DFT results

Formula, Space group, System, Functional, Mean linear thermal expansion coefficient at 300 K [10⁻⁶/K], Mean Grüneisen parameter at 300 K, Heat capacity at constant pressure at 300 K [J/(mol K)], Entropy at 298.15 K [J/(mol K)], experiment
C4Nb3Ti, Pm-3m, -, PET-OMAD-S (machine-learned potential), 7.725, 2.165, 149.36, 138.16, -
Mo3W, Fm-3m, -, PBEsol, 4.812, 1.662, 95.28, 118.40, -
Pt (platinum), Fm-3m, -, PBEsol, 8.289, 2.577, 25.79, 40.89, "linear thermal expansion coefficient = 8.99 10⁻⁶/K (fcc, 273 to 373 K), Grüneisen parameter = 2.54 (derived from expansion, compressibility and heat capacity), heat capacity = 25.4 J/(mol K) (face centered cubic, 298 K), standard entropy = 41.63 J/(mol K) (298.15 K)"
CsCl-type rhodium aluminide (RhAl), -, pressure: 1.5 GPa, PET-OMAD-S (machine-learned potential), 9.258, 1.924, 45.22, 50.34, -